Calculated properties

A (100) slab of AlGaBaTe4 (about 8 Å thick (on the ordered crystal's own axes), with Se for the outermost Te) was studied in PBEsol, where its electron affinity χ equals 3.48 eV.

The (110) surface of Tb2CuGe4O12 [P-1] (ending in O over GeO, O and O, from the bulk band edges) was studied in HSE06 (remark: 4f levels left out), where its surface electron affinity χ equals 3.64 eV.

Within HSE06, a (10-1) slab of TcSbO2F8 [P2_1/c, No. 14] (top layer 2 F, then F, from the bulk band edges) is found to have a surface electron affinity χ of 6.51 eV.

Within HISS, a (100) slab of CuScSSe [C2/m, No. 12] (6.2 Å film) is found to have a surface electron affinity χ of 3.42 eV.